claudetite (arsenic(III) oxide) was studied in r²SCAN+D4, where its unit-cell volume (20 atoms) equals 310.6 Å³. orthorhombic BiSbO3 (Imma) was studied in r2SCAN, where its unit-cell volume (40 atoms) equals 716.8 Å³ and its volume per atom equals 17.92 Å³. zinc-blende hafnium monocarbide was studied in SCAN, where its unit-cell volume equals 124.6 Å³ and its number of atoms in the cell equals 8. Sc5SbSe4 (Immm) was studied in r2SCAN, where its unit-cell volume equals 428.0 Å³ and its number of formula units Z equals 2. Within r²SCAN+rVV10, orthorhombic CsKNiCl5 (Imm2) is found to have a unit-cell volume (16 atoms) of 467.0 Å³. tetragonal MgVRu2 (P4/mmm) was studied in MS-PBEl, where its unit-cell volume (4 atoms) equals 56.71 Å³. Within HSE06, Nb3Ir (Pm-3n) is found to have a unit-cell volume (8 atoms) of 135.0 Å³. Within PBEsol, trigonal Ga2Al2PSb3 (P3m1) is found to have a unit-cell volume (8 atoms) of 211.8 Å³.